Na5ReO6 [C2/m] (at 300 K) was studied in r2SCAN meta-GGA, where its median MFP of heat-carrying phonons equals 13 nm, its median group velocity of heat-carrying phonons equals 2.8 km/s and its median lifetime of heat-carrying phonons equals 4.9 ps.

Sr2Rh3Ge5 [Ibam, orthorhombic] was studied in r2SCAN meta-GGA, where its free-carrier plasma energy without interband screening equals 2.57 eV, its minimum principal-axis bare plasma energy ħω_p,min equals 2.41 eV, its lowest plasmon frequency equals 15.61 eV, its Q_LSP (−ε′/ε″) at 633 nm equals 0.05, its solar absorptivity of the opaque material equals 45 % and its T_vis of a 10 nm film equals 31 %.

YbMg2Sb2 [P-3m1] was studied in r²SCAN+rVV10, where its colour parameter L* equals 64, its CIELAB a* (+ red, − green) equals -1, its CIELAB b* equals -10 and its chroma C* equals 10.

CdMnSnCl6 [P-31c, trigonal] was studied in r²SCAN+U+rVV10, where its E_above_hull equals 27 meV per atom, its density ρ equals 3.60 g/cm³ and its heat of formation with spin-orbit effects included equals -1.346 eV/atom.